r2SCAN+rVV10 gives AgSb2Te3 in Immm an elastic constant (C44) of 10.9 GPa, an elastic constant (C55) of 40.0 GPa and an elastic constant (C66) of 12.1 GPa. r2SCAN+U gives MgNiPt2O6 in Cmmm an elastic constant (C44) of 34.2 GPa, an elastic constant (C55) of 65.9 GPa and an elastic constant (C66) of 106 GPa. DFT-r2SCAN gives TiRuIrIn in F-43m an elastic constant (C11) of 353 GPa, an elastic constant (C12) of 159 GPa and an elastic constant (C44) of 118 GPa. DFT-r2SCAN predicts that SrRuN3 in P2/m has an elastic constant (C11) of 211 GPa, an elastic constant (C12) of 42.5 GPa, an elastic constant (C13) of 79.1 GPa, an elastic constant (C22) of 75.3 GPa, an elastic constant (C23) of 35.4 GPa and an elastic constant (C33) of 302 GPa. DFT-r2SCAN gives Ti2BN in Cmcm an elastic constant (C11) of 428 GPa, an elastic constant (C12) of 164 GPa, an elastic constant (C13) of 122 GPa, an elastic constant (C22) of 425 GPa, an elastic constant (C23) of 120 GPa and an elastic constant (C33) of 502 GPa. DFT-r2SCAN gives Sr3Mg4Ge4 in Immm an elastic constant (C11) of 98.8 GPa, an elastic constant (C12) of 35.2 GPa, an elastic constant (C13) of 16.0 GPa, an elastic constant (C22) of 83.1 GPa, an elastic constant (C23) of 16.9 GPa and an elastic constant (C33) of 119 GPa. DFT-r2SCAN gives HfRhAl5 in P4/mmm an elastic constant (C11) of 241 GPa, an elastic constant (C12) of 45.7 GPa, an elastic constant (C13) of 77.5 GPa, an elastic constant (C33) of 247 GPa, an elastic constant (C44) of 75.4 GPa and an elastic constant (C66) of 60.6 GPa. DFT-r2SCAN gives CuGa2Al6 in Immm an elastic constant (C11) of 125 GPa, an elastic constant (C12) of 68.6 GPa, an elastic constant (C13) of 59.3 GPa, an elastic constant (C22) of 111 GPa, an elastic constant (C23) of 62.2 GPa and an elastic constant (C33) of 119 GPa. DFT-r2SCAN predicts that Fe2B3 in P63/mmc has an elastic constant (C11) of 418 GPa, an elastic constant (C12) of 218 GPa, an elastic constant (C13) of 161 GPa, an elastic constant (C33) of 746 GPa and an elastic constant (C44) of 253 GPa. r2SCAN+rVV10 predicts that C12H28N4O2P2 in P-1 has an elastic constant (C45) of 0.8 GPa, an elastic constant (C46) of 0.5 GPa and an elastic constant (C56) of -0.5 GPa. DFT-r2SCAN predicts that Ag5SF2 in Cm has an elastic constant (C44) of 11.3 GPa, an elastic constant (C55) of 17.9 GPa, an elastic constant (C66) of 18.4 GPa, an elastic constant (C15) of 6.7 GPa, an elastic constant (C25) of 6.7 GPa and an elastic constant (C35) of 9.5 GPa. r2SCAN+U predicts that CrGeVO6 in P4_2nm has an elastic constant (C11) of 293 GPa, an elastic constant (C12) of 202 GPa, an elastic constant (C13) of 151 GPa, an elastic constant (C33) of 511 GPa, an elastic constant (C44) of 109 GPa and an elastic constant (C66) of 236 GPa.